Na5CuO2S [P4/mmm], holes / HSE06 + spin-orbit coupling / peak thermoelectric power factor per relaxation time at room temperature: 13 ×10¹⁰ W/(m K² s) / peak thermoelectric power factor per relaxation time at 600 K: 22 ×10¹⁰ W/(m K² s) / peak thermoelectric power factor per relaxation time at 900 K: 25 ×10¹⁰ W/(m K² s)
VO2 [Pnma], neutral V vacancy, V-rich / r2SCAN+U / variation of the total magnetic moment: -5 μ_B
SrCaPb2Te4 [Imma], Imma order with 46% unlike pairs / DFT (PBEsol) / atomic volume: 33.8 A^3/atom
Na₂Se₂O₅ [P2₁/m] / r2SCAN meta-GGA / ΔEf: -1.32 eV/atom; vs lab value: Na2Se2O5 (phase not stated): formation enthalpy -1219.6 kJ/mol (298.15 K, solution calorimetry)
TiCaN₂ [I4̄2d], lattice parameters set to CaSnN₂ values / DFT (PBEsol) / lowest q = 0 optical phonon frequency ν_opt (minus sign if imaginary): 63.31 cm^-1 / mean high-frequency relative permittivity: 7.151 / n_avg (long-wavelength limit, mean over directions): 2.674
RuNb₃Zr₂ [P6₃/mmc] / r2SCAN meta-GGA / resistivity–mean free path product along the worst axis: 22.4 ×10⁻¹⁶ Ω m²
NiCo₃Zr₄ [Pmm2] / r2SCAN meta-GGA / magnetic polarization J: 0.030 T / spin polarization ratio at the Fermi level: -4 %
InPb₂NaCl₆ [R3] / r2SCAN+rVV10 / energy above the hull (EAH): 70 meV per atom / cohesive energy: 3.23 eV/atom / ρ_calc: 4.38 g/cc / heat of formation with spin-orbit effects included: -1.377 eV/atom
NiMgLi₂F₆ [R3] / HSE06 hybrid DFT / maximum absolute site-projected moment within Ni spheres: 1.76 μ_B
non-crystalline GeAsTeSe (atomic ratio Ge:As:Te:Se = 21:18:47:14) / r2SCAN with HSE06's shift (remark: a learned potential made the glass) / refractive index at 1550 nm: 3.840
AuV₂C [R3̄m] / r2SCAN meta-GGA / V 3d contribution to N(EF) in states per eV per V atom: 0.93 / Au 5d contribution to N(EF) in states per eV per Au atom: 0.12 / C 2p contribution to N(EF) in states per eV per C atom: 0.045
Cu₃NaTe₂ [R3̄m], conduction electrons / HSE06 + spin-orbit coupling / thermopower at 600 K for a doping level of 1e+18 cm⁻³: -345 uV/K / thermopower at 600 K for a doping level of 1e+19 cm⁻³: -182 uV/K / thermopower at 600 K for a doping level of 1e+20 cm⁻³: -142 uV/K
rock-salt MgO, Ti substitutional on Mg complexed with an O-site vacancy / HSE06 hybrid DFT (remark: shallow levels aren't counted) / q_min (most negative stable charge): -1 e
In₄PtEu [Cmcm] / r2SCAN meta-GGA / B0: 67 GPa
Si7C [Pmm2], -2.4% uniaxial strain along [100] / r2SCAN meta-GGA / computed energy gap: 0.00 eV
YMnF5 [C2/c] / r2SCAN+U / EFG tensor eigenvalue Vzz for Y: -7.74 ×10²¹ V/m² / asymmetry parameter of the electric field gradient at Y: 0.38 / EFG tensor eigenvalue Vzz for Mn: 5.93 ×10²¹ V/m² / asymmetry parameter of the electric field gradient at Mn: 0.32 / magnitude of the Mn quadrupole coupling constant: 47.3 MHz / position of the highest-frequency peak in the manganese NQR spectrum: 13.9 MHz
Ba4Ir3Si20 [Pm-3n], (210) surface / r2SCAN meta-GGA / E_surf: 0.91 J/m^2
CuHg2GaSe4 [I-42m], electrons / r2SCAN + spin-orbit coupling (remark: The undoped crystal's own electrons and holes change the coefficient by 10 μV/K or more up to 10¹⁸ per cm³ at 300 K, up to 10¹⁹ at 600 K and up to 10¹⁹ at 900 K, and the second set's often at heavier doping and lower temperature too. Those values hang on the gap, and on giving electrons and holes the same relaxation time. r2SCAN can close a real gap) / thermopower at room temperature for a doping level of 1e+18 cm⁻³: -80 uV/K / thermopower at room temperature for a doping level of 1e+19 cm⁻³: -47 uV/K
VCu₂Te₃ [C2/m] / r2SCAN meta-GGA / DOS(EF) (with SOC): 0.29 per eV per atom
amorphous Zr54Hf46 oxide / r2SCAN+rVV10 (remark: a learned potential made the glass) / volumetric mass density: 7.140 g/cc / Young modulus: 131.815 GPa / cation coordination number (mean): 6.385 / bond length (mean): 2.118 angstrom / formation energy: -3.667 eV/atom
FeZnAg₂F₇ weberite, (010) surface, top layer a half-occupied layer of F, then a half-occupied layer of AgZn, a half-occupied layer of F and 2 F / r2SCAN+U / surface relaxation Δz of the outer F atoms (relative to the slab center, outward positive): -0.08 angstrom
Sc4GaBiO [Cmcm] / r2SCAN meta-GGA / site-resolved magnetic moment (Ga): -0.05 μ_B
GeS₂O₈ [R3] / r2SCAN meta-GGA / energy above the hull (EAH): 24 meV per atom / cohesive energy: 4.32 eV/atom / ρ_calc: 3.30 g/cc; vs lab value: GeS2O8 (phase not stated): density 3.92 g/cm³
Al₆InBN₈ [P3m1] / HSE06 hybrid DFT / effective mass of electrons: 0.62 mₑ
La2CrO6 [C2/c], at 300 K / r2SCAN meta-GGA / volumetric heat capacity at constant volume: 2.27 MJ/(m³ K)
Zn₄MgS₄Te [I4̄m2] / MACE-MPA-0 (machine-learned potential) / B0: 58 GPa
ZrY₃S₆ [R3̄] / r2SCAN meta-GGA / magnetic moment per atom: 0.10 Bohr magnetons per atom
Tl4SiS4 [Cc] / r2SCAN and r2SCAN+rVV10 / n for E ∥ (θ = 28° from z, φ = 180° from x): 2.620 / n for E ∥ (θ = 62° from z, φ = 0° from x): 2.701 / refractive index for light polarized along the b axis: 2.748
Bi₂Sr₃S₄Te₂ [R3̄m] / rVV10 / lowest q = 0 optical phonon frequency ν_opt (minus sign if imaginary): 22.42 cm^-1
HfO₂(100) (polar orthorhombic hafnia type)–TiN(001) interface / r2SCAN+rVV10 with HSE06 band edges / Schottky barrier to the conduction band: 1.58 eV; vs lab value: TiN on HfO2: Schottky barrier for electrons 2.55 eV (film, thick HfO2 on thin SiO2, zero-field extrapolation, internal photoemission)
Al₂Ca₃Se₆ [R3] / HSE06 hybrid DFT / atomic volume: 29.0 A^3/atom
CdAg₂GeTe₄ [I4̄] / r2SCAN + spin-orbit coupling / valence-band spin splitting: 0.00 meV / linear-in-k valence-band spin-splitting parameter: 0.26 eV Å / conduction-band spin splitting Δc: 0.00 meV / k-linear conduction-band spin-splitting coefficient: 0.29 eV Å